First-principles data

r²SCAN predicts that MgMoN2 (P63/mmc) has a thermal pressure coefficient along the a axis at 300 K of 4.3 MPa/K, a thermal pressure coefficient along the b axis at 300 K of 4.3 MPa/K and a temperature derivative of thermal pressure in the c direction at 300 K of 4.2 MPa/K.
r²SCAN+rVV10 with HSE06 band edges gives C_O in Ba4O3 (P-43m) (under the most favorable growth conditions for the defect) a formation energy at the VBM for charge state 0 of 2.45 eV, a formation energy at the VBM for charge state -1 of 2.49 eV and a formation energy at the VBM for charge state -2 of 2.73 eV.
r²SCAN predicts that YMnIr (Imma) has a CIELAB lightness L* of 77, a CIELAB red-green coordinate a* of 3, a CIE b* of 3 and a CIE 1976 a,b chroma of 5.
r²SCAN+rVV10 gives Ba3SrPd2 (C2/m) a g(EF) of 0.44 per eV per atom.